Pm-3m LaB6(111) on I-42d SiO2(101) | r2SCAN+rVV10 with HSE06 band edges (remark: this method failed a lab check: a barrier's change between two metals on one substrate) | n-type SBH: 3.38 eV | p-type SBH: 4.44 eV
GaTe monolayer supported on Pd(100) | r2SCAN+rVV10 with HSE06 band edges (remark: this method failed a lab check: a barrier's change between two contacts, against spectra) | n-type SBH: 0.974 eV | p-type SBH: 1.148 eV
Lu on InAlAs2(001) | r2SCAN with HSE06 band edges (remark: this method failed a lab check: a barrier's change between two contacts on one III–V crystal; this method failed a lab check: a barrier's change between two nitrides or other such compounds on Si or Ge) | n-type SBH: -0.0125 eV | p-type SBH: 1.37 eV
Si covered by a-La₀.₈Hf₀.₂O₁.₃₇N₀.₁₅ | r2SCAN with hybrid band edges (remark: a learned potential made the glass; this method failed its lab check) | CBO (insulator relative to the semiconductor): 1.389 eV | VBO (semiconductor relative to the insulator): 1.575 eV
Ta(110) (Im3̄m) on BaAu₂O₄(110) (I4₁/a), lattice match 3 | r2SCAN+rVV10 with HSE06 band edges (remark: this method failed a lab check: a barrier's change between two metals on one substrate) | n-type SBH: 0.901 eV | p-type SBH: 2.10 eV
Nb₃Pt/InP(001) metal-semiconductor junction | r2SCAN with HSE06 band edges (remark: this method failed its lab check) | n-type SBH: 0.33 eV | p-type SBH: 1.00 eV
Ni/BP(001) metal-semiconductor junction | r2SCAN with HSE06 band edges (remark: this method failed a lab check: a barrier's change between two contacts on one III–V crystal; this method failed a lab check: a barrier's change between two nitrides or other such compounds on Si or Ge) | n-type SBH: 1.22 eV | p-type SBH: 0.729 eV
Pm-3m CuAu3(100) on P41212 TeO2(100) | r2SCAN+rVV10 with HSE06 band edges (remark: this method failed a lab check: a barrier's change between two metals on one substrate) | n-type SBH: 1.84 eV | p-type SBH: 2.28 eV